First-principles data

Formula  Space group  Method  Result
hcp In  -  r²SCAN  unit cell volume 52.98 Å³; number of atoms in the cell 2
In₃VNi₂Se₆  P6̄2m  LDA  unit cell volume (12 atoms) 246.5 Å³; volume per atom 20.54 Å³
NaOCN  Ima2  PBE  unit cell volume 232.6 Å³; number of atoms in the cell 16; volume per atom 14.54 Å³
Be2Zn5S4Se3  R3m  HSE06  unit cell volume (hexagonal axes, Z = 3) 815.4 Å³; volume per atom 19.41 Å³
Li2Po  Fm-3m  optPBE-vdW  unit cell volume 303.5 Å³; number of formula units Z 4
pyroxmangite (MnSiO₃)  P1̄  r²SCAN+U  unit cell volume (Z = 14) 811.3 Å³
Na₃MnH₆  R3̄  PET-OMat-S (machine-learned potential)  unit cell volume (hexagonal axes, 30 atoms) 327.8 Å³; volume per atom 10.93 Å³
Ca₅Au₆In  Immm  r²SCAN  unit cell volume 547.4 Å³; number of atoms in the cell 24
tetragonal Mg₂CoH₅  -  r²SCAN+rVV10  unit cell volume (Z = 2) 126.4 Å³
CdHgS₂  P4̄m2  r²SCAN  unit cell volume 103.2 Å³; number of formula units Z 1
Na₃InCo₂O₆  C2/m  LDA  unit cell volume (24 atoms) 238.8 Å³
LuBi₂O₄Br  P4/mmm  r²SCAN  unit cell volume (Z = 1) 136.8 Å³
Pb3Ti3WO12  R3  CHGNet 0.3.0 (machine-learned potential)  unit cell volume (hexagonal axes, 57 atoms) 1048 Å³
Rb₈SeSTe₂  P2/m  PBEsol  unit cell volume 537.7 Å³; number of atoms in the cell 12; volume per atom 44.81 Å³
In₄GaAsSb₄  Imm2  PET-OMat-S (machine-learned potential)  unit cell volume 675.5 Å³; number of atoms in the cell 20; volume per atom 33.77 Å³
ZnIn₂Te₂Se₂  C2  HSE06  unit cell volume (14 atoms) 437.0 Å³
CdZnO2  R-3m  r²SCAN  unit cell volume (hexagonal axes) 181.7 Å³; number of formula units Z 3
Hg₃Au₂S₄  Ccce  r²SCAN+rVV10  unit cell volume 902.9 Å³; number of atoms in the cell 36
Sn3SSe2Te3  P3m1  rev-vdW-DF2  unit cell volume (9 atoms) 256.0 Å³
AlIn₃Sb₄  P4̄3m  LDA  unit cell volume 256.4 Å³; number of atoms in the cell 8
Li2HfZn3  P4/mmm  PET-OMAD-S (machine-learned potential)  unit cell volume 90.01 Å³; number of atoms in the cell 6
Li₂MnSnS₄  Pc  PBE  unit cell volume (Z = 2) 358.1 Å³; volume per atom 22.38 Å³
EuIrSi₃  I4mm  r²SCAN  unit cell volume 176.0 Å³; number of formula units Z 2; volume per atom 17.60 Å³
Ni3AlO6  P-3m1  r²SCAN  unit cell volume (40 atoms) 391.6 Å³